{"formula": "NbZn16", "sg": "Cmcm", "xc": "r2SCAN", "ω_p [eV]": 3.09, "root mean square (RMS) electron velocity on the Fermi surface [×10⁵ m/s]": 4.96, "product of electrical resistivity ρ and carrier mean free path λ [×10⁻¹⁶ Ω m²]": 28.3, "minimum plasma energy ħω_p [eV]": 2.59, "max. plasma freq. [eV]": 3.58, "ρλ product along the best axis [×10⁻¹⁶ Ω m²]": 23.7}